{"formula": "AuBi₆Pd₃Sb₂", "sg": "R-3, rhombohedral", "xc": "r²SCAN+rVV10", "incompressibility [GPa]": 85}
{"formula": "As₂GdNi₂", "sg": "I4/mmm, tetragonal", "xc": "r2SCAN", "incompressibility [GPa]": 123}
{"formula": "Ag₂GeS₃", "sg": "Cmc2₁, orthorhombic", "xc": "r²SCAN+rVV10", "incompressibility [GPa]": 58}
{"formula": "CrMn₂O₆Ta", "sg": "R3, rhombohedral", "xc": "r²SCAN+U", "incompressibility [GPa]": 200}
{"formula": "Ca₂Ge₂MgO₇", "sg": "P-42₁m, tetragonal", "xc": "r2SCAN", "incompressibility [GPa]": 85}
{"formula": "NaAgCdSe2", "sg": "P2/m", "xc": "r2SCAN", "incompressibility [GPa]": 35}
{"formula": "Sc₂Te", "sg": "Pnma, orthorhombic", "xc": "r2SCAN", "incompressibility [GPa]": 73}
{"formula": "Ba₄Bi₂S", "sg": "I4/mmm, tetragonal", "xc": "r²SCAN+rVV10", "incompressibility [GPa]": 30}
{"formula": "Sr4Pd3Ga", "sg": "Pmm2", "xc": "r2SCAN", "incompressibility [GPa]": 37}
{"formula": "AlCuLa", "sg": "P-62m, hexagonal", "xc": "SevenNet-0 (machine-learned potential)", "incompressibility [GPa]": 64}
{"formula": "CuRu₄Ti₅", "sg": "P4/mmm, tetragonal", "xc": "r2SCAN", "incompressibility [GPa]": 206}
{"formula": "La2O2Se", "sg": "I4/mmm", "xc": "r2SCAN", "incompressibility [GPa]": 75}
{"formula": "Bi₂RhSr", "sg": "Cmcm, orthorhombic", "xc": "r²SCAN+rVV10", "incompressibility [GPa]": 64}
{"formula": "CP2OSe2", "sg": "P212121", "xc": "rev-vdW-DF2", "incompressibility [GPa]": 9}
{"formula": "AgCaFeLaO₆", "sg": "P1, triclinic", "xc": "r²SCAN+U", "incompressibility [GPa]": 124}
{"formula": "BePb₂SnTe₄", "sg": "P2/m, monoclinic", "xc": "SevenNet-l3i5 (machine-learned potential)", "incompressibility [GPa]": 37}
{"formula": "α-ferrous orthosilicate", "lab value": "bulk modulus = 134 GPa (fayalite, single crystal, pressure derivative assumed 4, static compression XRD)", "xc": "HSEsol", "incompressibility [GPa]": 148}
{"formula": "InNi₃Sn₂", "sg": "P6/mmm, hexagonal", "xc": "PBEsol", "incompressibility [GPa]": 127}
{"formula": "Al₃NbNi₂", "sg": "P4/mmm, tetragonal", "xc": "WC", "incompressibility [GPa]": 164}
{"formula": "ordered Mg₀.₅Cd₀.₅S", "sg": "P-4m2, tetragonal", "case": "lattice parameters set to MgCdSe₂ values", "xc": "PBEsol+D3(BJ)", "incompressibility [GPa]": 33}
{"formula": "Zn2MnSbO6", "sg": "P1", "xc": "r²SCAN+U", "incompressibility [GPa]": 177}
{"formula": "Fe₁₂P₅", "sg": "R32, rhombohedral", "xc": "r2SCAN", "incompressibility [GPa]": 171}
{"formula": "Ca₃Ge₄Mg₄", "sg": "Immm, orthorhombic", "xc": "r2SCAN", "incompressibility [GPa]": 53}
{"formula": "Ca₂GeZn", "sg": "Fm-3m, cubic", "case": "lattice parameters set to Ca₂ZnSn values", "xc": "r2SCAN", "incompressibility [GPa]": 27}